Calculated properties

CrRu2Rh2 [I4/mmm] by r2SCAN → conventional cell volume (10 atoms) 135.4 Å³
Sn5Si3 [P-43m] by LDA → conventional cell volume 220.1 Å³, number of formula units Z 1, volume per atom 27.51 Å³